Calculated properties

Calculations on TlPbCuAs2S5 (space group P-1) with BSE on r2SCAN yield a X-ray linear dichroism (XLD) at the sulfur K edge of 0.54 Mb and an energy of the first S K-edge peak below the conduction band minimum (BSE) of 0.5 eV.